1. Ga2ZnZr2(001) (P4/mbm): the study of adsorption in HSE06 (starting from r2SCAN's structures) N adsorption energy (HSE06) -3.52 eV